Simulation summary

When Hg4SSeTe2 [I-42m] (-2.4% axial strain in the [110] direction) is calculated with BEEF-vdW, the E<sub>strain</sub> is 2.001 meV per atom and the σ (uniaxial, tension positive) is -0.790 GPa.

When p-type conduction in Ag<sub>2</sub>BaGeSTe<sub>3</sub> [P1] is calculated with r²SCAN + spin-orbit coupling (remark: The undoped crystal's own electrons and holes change the coefficient by 10 μV/K or more up to 10¹⁹ per cm³ at 600 K and up to 10¹⁹ at 900 K, and the second set's often at heavier doping and lower temperature too. Those values, of which some even have their sign reversed, hang on the gap, and on giving electrons and holes the same relaxation time. r2SCAN usually makes a gap too narrow. HSE06 gives these bands a gap of 0.65 eV), the thermopower at 600 K for a doping level of 1e+18 cm⁻³ is 46 uV/K, the thermopower at 600 K for a doping level of 1e+19 cm⁻³ is 270 uV/K, the thermopower at 600 K for a doping level of 1e+20 cm⁻³ is 143 uV/K and the thermopower at 600 K for a doping level of 1e+21 cm⁻³ is 50 uV/K.

We ran r²SCAN+U on K4MgPu3O12 [Im-3m] and found that its O 2p orbital occupancy per atom is 4.6 and its band center ε_2p − E<sub>VBM</sub> of occupied O states is -2.77 eV.

We ran r²SCAN+rVV10 on a film of Ni(001) on BaSO<sub>4</sub>(001) (remark: this method failed a lab check: a work of adhesion's change between two substrates) and found that its work of separation (WoS) is 0.67 J/m2, its adhesion work (no more than twice the surface energy of the metal) is 0.67 J/m2 and its wetting angle is 140 deg.

When HfIr2 [I41/amd] is calculated with r²SCAN, the atomic volume is 16.0 A^3/atom.

When CeCsTe<sub>2</sub> [R-3m] is calculated with r²SCAN+rVV10 (remark: Two compounds that might be among its lowest competing phases, Cs3Ce11Te18 (structure by analogy, space group C2/m, with 32 atoms in its primitive cell) and CsCe3Te5 (structure by analogy, space group Pnma, with 36 atoms in its primitive cell), went uncalculated, so the energy above the hull may be too low), the E<sub>hull</sub> is 0.0 meV per atom.

When HfMgN<sub>4</sub>TiZn [P2/m] is calculated with r²SCAN, the E<sub>f</sub> is -1.30 eV/atom.

We ran r²SCAN on RhPt3In2 [Pmc21] and found that its ⟨q<sub>Bader</sub>⟩(Rh) is -0.27 e, its ⟨q<sub>Bader</sub>⟩(Pt) is -0.55 e and its ⟨q<sub>Bader</sub>⟩(In) is 0.96 e.